Computed values

* Au2BaS3SeSn (P1), mobile electrons: r²SCAN + SOC (remark: The undoped crystal's own electrons and holes change the coefficient by 10 μV/K or more up to 10¹⁸ per cm³ at 900 K, and the second set's often at heavier doping and lower temperature too. Those values hang on the gap, and on giving electrons and holes the same relaxation time. r2SCAN usually makes a gap too narrow. HSE06 gives these bands a gap of 1.42 eV) Seebeck coefficient S at T = 900 K and doping concentration 1e+18 cm⁻³ -543 uV/K, Seebeck coefficient S at T = 900 K and doping concentration 1e+19 cm⁻³ -374 uV/K, Seebeck coefficient S at T = 900 K and doping concentration 1e+20 cm⁻³ -201 uV/K, Seebeck coefficient S at T = 900 K and doping concentration 1e+21 cm⁻³ -91 uV/K
* NiAs-type baria (P63/mmc), substitutional Ti impurity at the Ba site, substituted fraction x = 1/18: HSE06 hybrid DFT computed largest Eg near the Fermi energy 2.664 eV, computed occupied-unoccupied gap 1.234 eV [measured: undoped BaO (rocksalt, Fm-3m): band gap = 4.0 eV]
* α-iron tetraphosphide, substitutional Si impurity at the P site, Wyckoff 4e, fractional coordinates (0.49, 0.22, 0.97), defect formation energy minimized over allowed chemical potentials: r²SCAN with HSE06 band edges energy of formation for net charge 0 with the electron chemical potential at the VBM 0.66 eV, energy of formation for net charge -1 with the electron chemical potential at the VBM 1.45 eV
* CoNi3Se4 (P-43m), (110) in-plane biaxial strain of -0.5%: PBEsol+SOC total magnetic moment per atom 0.17 μB per atom